## LiCdPO4 (Pna2_1, #33)
r2SCAN results
rigidity modulus: 35 GPa
E-modulus: 92 GPa

## La2CuAgSi2 (P-6m2, #187)
r2SCAN results
rigidity modulus: 44.5 GPa
E-modulus: 113 GPa
Poisson's coefficient ν: 0.27
ρ: 6.18 g/cm^3
hydrostatic bulk modulus: 81.6 GPa
universal elastic anisotropy index: 0.31

## GaAl3N4 (Cm)
r2SCAN results
rigidity modulus: 127 GPa
E-modulus: 317 GPa

## Sc3SbS (C2/c, #15)
r2SCAN results
rigidity modulus: 42 GPa
E-modulus: 106 GPa

## Sc2MgAu4Ga (R-3m)
r2SCAN results
rigidity modulus: 18.4 GPa
E-modulus: 52.3 GPa
Poisson's coefficient ν: 0.42
ρ: 11.2 g/cm^3
hydrostatic bulk modulus: 112 GPa
universal elastic anisotropy index: 2.5

## MgGa4Al4 (I4/mmm, #139)
r2SCAN results
rigidity modulus: 18.2 GPa
E-modulus: 50.1 GPa
Poisson's coefficient ν: 0.38
ρ: 4.45 g/cm^3
hydrostatic bulk modulus: 68.2 GPa
universal elastic anisotropy index: 0.12

## Y7CdZr8N16 (P-1)
r2SCAN results
rigidity modulus: 147 GPa
E-modulus: 358 GPa

## tetragonal CeC2
r2SCAN results
rigidity modulus: 40.9 GPa
E-modulus: 105 GPa
Poisson's coefficient ν: 0.29
ρ: 5.87 g/cm^3
hydrostatic bulk modulus: 79.9 GPa
universal elastic anisotropy index: 7.6
experiment: density = 5.56 g/cm³ (X-ray density)

## Bi3InSe6 (R3m, #160)
r2SCAN+rVV10 results
rigidity modulus: 15.6 GPa
E-modulus: 40.7 GPa
Poisson's coefficient ν: 0.30
ρ: 7.18 g/cm^3
hydrostatic bulk modulus: 30.8 GPa
universal elastic anisotropy index: 0.65

## CaY2MoO6 (P1, #1)
r2SCAN+U results
rigidity modulus: 59.7 GPa
E-modulus: 157 GPa
Poisson's coefficient ν: 0.31
ρ: 4.97 g/cm^3
hydrostatic bulk modulus: 135 GPa
universal elastic anisotropy index: 0.24

## Na2Sn2S3 (I213)
r2SCAN results
rigidity modulus: 9 GPa
E-modulus: 23 GPa

## Ba2AgZn3 (Cm, #8)
r2SCAN results
rigidity modulus: 9.7 GPa
E-modulus: 26.4 GPa
Poisson's coefficient ν: 0.36
ρ: 6.07 g/cm^3
hydrostatic bulk modulus: 32.2 GPa
universal elastic anisotropy index: 1.1

## Lu2Co15Ru2 (R-3m)
PBEsol results
rigidity modulus: 88 GPa
E-modulus: 229 GPa

## Na2Pd(NO2)4 (Pna2_1, #33)
r2SCAN results
rigidity modulus: 12.1 GPa
E-modulus: 31.5 GPa
Poisson's coefficient ν: 0.30
ρ: 2.85 g/cm^3
hydrostatic bulk modulus: 25.5 GPa
universal elastic anisotropy index: 0.55

## CaNi2Ga (P63/mmc)
r2SCAN results
rigidity modulus: 32.5 GPa
E-modulus: 85.0 GPa
Poisson's coefficient ν: 0.31
ρ: 5.31 g/cm^3
hydrostatic bulk modulus: 68.3 GPa
universal elastic anisotropy index: 2.2

## GdCuSn (P6_3mc, #186)
r2SCAN results
rigidity modulus: 54.5 GPa
E-modulus: 134 GPa
Poisson's coefficient ν: 0.23
ρ: 8.56 g/cm^3
hydrostatic bulk modulus: 80.3 GPa
universal elastic anisotropy index: 0.24

## Ta3SbSe6 (P6322)
r2SCAN results
rigidity modulus: 41 GPa
E-modulus: 101 GPa

## TiNb4Mo3 (P4mm, #99)
r2SCAN results
rigidity modulus: 36 GPa
E-modulus: 100 GPa

## Nd3Te2 (Pnma, #62)
r2SCAN results
rigidity modulus: 32 GPa
E-modulus: 82 GPa

## Ta4GaGe (P4/mcc)
r2SCAN results
rigidity modulus: 120 GPa
E-modulus: 303 GPa
Poisson's coefficient ν: 0.26
ρ: 14.3 g/cm^3
hydrostatic bulk modulus: 210 GPa
universal elastic anisotropy index: 0.22

## Sc5PtGa4 (P4/mmm, #123)
r2SCAN results
rigidity modulus: 41.7 GPa
E-modulus: 109 GPa
Poisson's coefficient ν: 0.31
ρ: 6.29 g/cm^3
hydrostatic bulk modulus: 93.6 GPa
universal elastic anisotropy index: 2.3

## Cr3PtN (P-4m2, #115)
r2SCAN results
rigidity modulus: 94.0 GPa
E-modulus: 237 GPa
Poisson's coefficient ν: 0.26
ρ: 9.80 g/cm^3
hydrostatic bulk modulus: 165 GPa
universal elastic anisotropy index: 0.06

## Ta3B4 (Immm, #71)
r2SCAN results
rigidity modulus: 225 GPa
E-modulus: 542 GPa

## Mg5RhPd4 (P4/mmm, #123)
r2SCAN results
rigidity modulus: 42.3 GPa
E-modulus: 112 GPa
Poisson's coefficient ν: 0.33
ρ: 6.98 g/cm^3
hydrostatic bulk modulus: 109 GPa
universal elastic anisotropy index: 2.6